Computed values

## amorphous 67SiO2–27ZnO–6SrO (mol%)
DFT-r2SCAN results
remark: a learned potential made the glass
static dielectric constant: 6.208

## BaHfBi2 [R-3m], -1% biaxial strain in the (0001) plane
DFT-PBEsol results
lowest optical phonon at the zone centre (negative if imaginary): 73.69 cm⁻¹

## monoclinic Y2AlSi [P2_1/m]
DFT-r2SCAN results
volume: 23.5 Å³/atom

## monoclinic Ag3F5 [C2/m]
DFT-r2SCAN results
bulk over shear modulus: 5.22
longitudinal sound speed: 3.73 km/s
transverse sound speed: 1.46 km/s
mean sound speed: 1.65 km/s
Debye temperature: 200 K
minimum lattice thermal conductivity: 0.61 W/(m K)